Simulation summary

Task: estimate the r2SCAN result for NdGaGe₂O₇ in #14.
Answer: volume of the conventional unit cell (Z = 4) 547.8 Å³

Task: estimate the r2SCAN result for La₂Pd₃AuGa₄ in #115.
Answer: conventional cell volume (10 atoms) 199.3 Å³ and volume per atom 19.93 Å³

Task: estimate the MACE-MPA-0 (machine-learned potential) result for VPd₂Cu in #69.
Answer: unit cell volume 224.6 Å³ and number of atoms in the cell 16

Q: What does SevenNet-0 (machine-learned potential) give for LuAlO3 in I4/mcm?
A: The conventional cell volume (20 atoms) is 199.7 Å³.